Crystal, Symmetry, Case, Functional, Average outward movement of the atoms coordinating the defect site [Å], Largest atomic shift in the host crystal [Å]
KRbSe₅, "Cm, monoclinic", "neutral Se monovacancy (4-fold site), calculated in a cell of 28 atoms", r2SCAN meta-GGA, 0.238, 1.683